Calculated properties

## Ir<sub>3</sub>Zn (No. 44)
r²SCAN results
ε<sub>1</sub> at 633 nm: -7.0
Im(ε) at 633 nm: 34

## Ni2AuSn2Sb2 (R-3m)
r²SCAN results
ε<sub>1</sub> at 633 nm: -6.6
Im(ε) at 633 nm: 29

## KCeCu<sub>2</sub>P<sub>2</sub> (No. 164)
r²SCAN results
ε<sub>1</sub> at 633 nm: 9.3
Im(ε) at 633 nm: 12

## ScB<sub>4</sub> (No. 127)
r²SCAN results
ε<sub>1</sub> at 633 nm: 4.7
Im(ε) at 633 nm: 10

## Tl4PbCdO8 (R3m)
r²SCAN results
ε<sub>1</sub> at 633 nm: 2.5
Im(ε) at 633 nm: 0.82

## Hf4Zn3Al (Pmm2)
r²SCAN results
ε<sub>1</sub> at 633 nm: 0.00
Im(ε) at 633 nm: 12

## CaBe2Ge2-type SrPd<sub>2</sub>Sb<sub>2</sub>
r²SCAN results
ε<sub>1</sub> at 633 nm: -6.9
Im(ε) at 633 nm: 7.9

## ordered Ta<sub>1.5</sub>Nb<sub>0.5</sub>W (No. 123)
r²SCAN results
ε<sub>1</sub> at 633 nm: -3.1
Im(ε) at 633 nm: 17

## Zr<sub>2</sub>SiP<sub>3</sub> (No. 115)
r²SCAN results
ε<sub>1</sub> at 633 nm: 11
Im(ε) at 633 nm: 17

## HgPo (No. 225)
r²SCAN+rVV10 results
ε<sub>1</sub> at 633 nm: -3.5
Im(ε) at 633 nm: 43

## Sr<sub>2</sub>Rh<sub>3</sub>Sn<sub>4</sub> (No. 69)
r²SCAN results
ε<sub>1</sub> at 633 nm: -0.25
Im(ε) at 633 nm: 22

## Heusler Co2HfSn (Fm-3m)
r²SCAN results
ε<sub>1</sub> at 633 nm: 26
Im(ε) at 633 nm: 16

## BaCuBi (No. 187)
r²SCAN+rVV10 results
ε<sub>1</sub> at 633 nm: -0.16
Im(ε) at 633 nm: 24

## Ca2Cu4Zn3Ga (P-4m2)
r²SCAN results
ε<sub>1</sub> at 633 nm: -20
Im(ε) at 633 nm: 10

## Y2GaSn (Amm2)
r²SCAN results
ε<sub>1</sub> at 633 nm: 7.2
Im(ε) at 633 nm: 13

## Ni<sub>8</sub>Ge<sub>2</sub>As (No. 71)
r²SCAN results
ε<sub>1</sub> at 633 nm: -7.7
Im(ε) at 633 nm: 16

## MnRh<sub>2</sub>Pt (No. 123)
r²SCAN results
ε<sub>1</sub> at 633 nm: -16
Im(ε) at 633 nm: 27

## Ca7Tl2PbN2 (Cmmm)
r²SCAN results
ε<sub>1</sub> at 633 nm: 5.6
Im(ε) at 633 nm: 16

## Mg<sub>5</sub>RhAu<sub>6</sub> (No. 71)
r²SCAN results
ε<sub>1</sub> at 633 nm: -14
Im(ε) at 633 nm: 20

## Y<sub>3</sub>Mg<sub>3</sub>AuZn<sub>2</sub> (No. 189)
r²SCAN results
ε<sub>1</sub> at 633 nm: -11
Im(ε) at 633 nm: 20

## BiSn<sub>4</sub>TeSe<sub>2</sub> (No. 10)
r²SCAN+rVV10 results
ε<sub>1</sub> at 633 nm: -15
Im(ε) at 633 nm: 42

## Ba3Ag2In3 (C2/m)
r²SCAN results
ε<sub>1</sub> at 633 nm: -7.0
Im(ε) at 633 nm: 11

## TaW (No. 227)
r²SCAN results
Im(ε) at 633 nm: 22

## Sc<sub>2</sub>Ag<sub>4</sub>Zn<sub>3</sub> (No. 69)
r²SCAN results
ε<sub>1</sub> at 633 nm: -5.3
Im(ε) at 633 nm: 14